Calculated properties

[r2SCAN] monoclinic Mg(HSeO₃)₂ (space group P2₁/c, no. 14): electron polaron coupling constant α = 3.50, polaron binding energy for electrons = 259 meV, polaron-renormalized electron effective mass = 4.4 m0, hole polaron coupling constant (Froehlich alpha) = 7.22, average energy of the polar longitudinal-optic modes = 70 meV
[r2SCAN] monoclinic Ba₃CaSb₂O₉ (space group C2/c, no. 15): electron polaron coupling constant α = 2.79, polaron binding energy for electrons = 130 meV, polaron-renormalized electron effective mass = 0.81 m0, average energy of the polar longitudinal-optic modes = 45 meV
[r2SCAN] monoclinic Y₃BiO₃ (space group C2/m, no. 12): electron polaron coupling constant α = 1.78, polaron binding energy for electrons = 79 meV, hole polaron coupling constant (Froehlich alpha) = 1.24, h⁺ polaron binding energy = 56 meV, average energy of the polar longitudinal-optic modes = 43 meV
[r2SCAN+rVV10 and r2SCAN] orthorhombic RbKS (space group Pnma, no. 62): electron polaron coupling constant α = 2.32, polaron binding energy for electrons = 61 meV, polaron-renormalized electron effective mass = 0.50 m0, hole polaron coupling constant (Froehlich alpha) = 6.22, average energy of the polar longitudinal-optic modes = 25 meV
[r2SCAN] tetragonal BaScSe₂F (space group P4/mmm, no. 123): electron polaron coupling constant α = 1.70, polaron binding energy for electrons = 58 meV, polaron-renormalized electron effective mass = 0.54 m0, hole polaron coupling constant (Froehlich alpha) = 1.77, h⁺ polaron binding energy = 60 meV, hole polaron effective mass = 0.63 m0
[r2SCAN] Dy2OS2 (space group P21/c): electron polaron coupling constant α = 3.03, polaron binding energy for electrons = 138 meV, hole polaron coupling constant (Froehlich alpha) = 2.01, h⁺ polaron binding energy = 91 meV
[r2SCAN] Li₄Be₃(PO₄)₃Cl sodalite: electron polaron coupling constant α = 2.03, polaron binding energy for electrons = 194 meV, polaron-renormalized electron effective mass = 0.84 m0, hole polaron coupling constant (Froehlich alpha) = 8.30, average energy of the polar longitudinal-optic modes = 93 meV
[r2SCAN] β-SbO2 (space group C2/c): electron polaron coupling constant α = 2.29, polaron binding energy for electrons = 144 meV, polaron-renormalized electron effective mass = 1.4 m0, hole polaron coupling constant (Froehlich alpha) = 3.23, h⁺ polaron binding energy = 207 meV, hole polaron effective mass = 4.1 m0
[r2SCAN+rVV10 and r2SCAN] monoclinic In₄SiS₄ (space group Cc, no. 9): electron polaron coupling constant α = 1.63, polaron binding energy for electrons = 30 meV, polaron-renormalized electron effective mass = 1.1 m0, hole polaron coupling constant (Froehlich alpha) = 1.60, h⁺ polaron binding energy = 29 meV, hole polaron effective mass = 0.97 m0
[r2SCAN] CdZnSeS (space group R3m): electron polaron coupling constant α = 0.483, polaron binding energy for electrons = 16 meV, polaron-renormalized electron effective mass = 0.15 m0, hole polaron coupling constant (Froehlich alpha) = 1.07, h⁺ polaron binding energy = 35 meV, hole polaron effective mass = 0.90 m0
[r2SCAN] AgMgGaF6 (space group P-31c): electron polaron coupling constant α = 3.88, polaron binding energy for electrons = 171 meV, polaron-renormalized electron effective mass = 1.3 m0, average energy of the polar longitudinal-optic modes = 42 meV
[r2SCAN] monoclinic Al₇BN₈ (space group Cm, no. 8): electron polaron coupling constant α = 0.950, polaron binding energy for electrons = 104 meV, polaron-renormalized electron effective mass = 0.54 m0, hole polaron coupling constant (Froehlich alpha) = 1.81, h⁺ polaron binding energy = 200 meV, hole polaron effective mass = 2.3 m0